When AgTi (space group I41/amd) is calculated with DFT (PBE), the density of states within about 0.2 eV of the Fermi level is 0.933 states/eV per atom, the mean Fermi velocity is 2.710 10⁵ m/s, the spin polarisation near the Fermi level is 50.93 % and the largest spin moment on one atom is 1.116 μB.
We ran DFT (PBEsol) on Sc₂BSi₂ (space group I4/mmm, tetragonal) and found that its density of states within about 0.2 eV of the Fermi level is 0.589 states/eV per atom.